Formula & Symmetry & Case & Theory & Remark & Highest optical phonon frequency at Γ [cm-1] \\
\hline
CuAu-ordered Ga$_{2}$AsSb & - & -2.4% equibiaxial strain in (001) & DFT (PBEsol) & without LO-TO splitting & 253 \\
CsNaTiO$_{3}$ (cesium sodium titanium oxide) & Cmcm & - & DFT (r2SCAN) & without LO-TO splitting & 806 \\
NaGaBrCl3 & Cm & - & r²SCAN+rVV10 & without LO-TO splitting & 369 \\
hexagonal close-packed silver & - & - & PET-OMat-S (machine-learned potential) & without LO-TO splitting & 158 \\